Calculated properties

TiNbRh2 [P4/mmm] by r²SCAN → plasma frequency 4.52 eV, rms Fermi velocity 5.50 ×10⁵ m/s, resistivity times mean free path 15.1 ×10⁻¹⁶ Ω m², lowest plasma frequency 2.91 eV, highest plasma frequency 5.14 eV, resistivity times mean free path along best axis 12.2 ×10⁻¹⁶ Ω m²
yttrium carbodiimide [R-3c, no. 167], T/K = 300 by r²SCAN → isochoric heat capacity 1.68 MJ/(m³ K)
PdRhIrS₄ [No. 74] by HSE → calculated band gap 0.0 eV
Sr$_2$InTeS$_5$ [Cmc2$_1$, no. 36] by r²SCAN+rVV10 → nearest neighbours (Te–S) 2.43 Å, nearest neighbours (In–S) 2.44 Å, nearest neighbours (Sr–S) 3.00 Å
TiCoIn [Cmcm] by r²SCAN → quadrupole coupling size (Co) 73.5 MHz, highest NQR line (Co) 15.6 MHz, field gradient Vzz (In) -11.6 ×10²¹ V/m², field gradient's asymmetry (In) 0.33, quadrupole coupling size (In) 216 MHz, highest NQR line (In) 35.7 MHz
Bi6Zn3Fe4O24 [P-1] by r²SCAN+U shifted to the HSE06 gap → refractive index at long wavelengths 2.51, electronic permittivity 6.29, refractive index at 589 nm 2.96, birefringence at long wavelengths 0.148, birefringence at 589 nm 0.222, onset of direct absorption at 1 per μm 1.29 eV
KCeSiSe4 [P21] by r²SCAN+rVV10 → site moments (Ce) 1.01 μB
Ni$_2$(SeO$_3$)F$_2$ [Pnma, no. 62] by r²SCAN+U → mean electron mass 1.90 m_e
TiAl$_2$Si$_2$ [P-3m1, no. 164] by GGA-PBEsol (remark: doubtful) → resistivity times mean free path, ρλ (along c) 91.52 10⁻¹⁶ Ω m²
zinc bromide [I4$_1$/acd, no. 142], interstitial Li atom ($\mathrm{Li_{i}}$), in the growth regime where the defect forms most readily by r²SCAN+rVV10 with HSE06 band edges (remark: further charges may be stable) → formation energy with Fermi level at valence band top (charge +1) -2.16 eV
SmMo2SbO9 [C2/c] by r²SCAN → nearest neighbours (Mo–O) 1.74 Å, nearest neighbours (Sb–O) 1.99 Å, nearest neighbours (Sm–O) 2.36 Å
Na$_3$LaPu$_2$S$_6$ [C2/m, no. 12] by r²SCAN → volume 24 Å³/atom